Calculated properties

When ZrSnO₄ (P2/c, no. 13) (element: Zr) is calculated with harmonic phonons in HSE06 (as a correction to r2SCAN's), the rms vibrational amplitude of zirconium along a single axis at 0 K with the HSE06 hybrid functional is 0.0327 Å and the rms vibrational amplitude of zirconium along a single axis at 298 K with the HSE06 hybrid functional is 0.06 Å.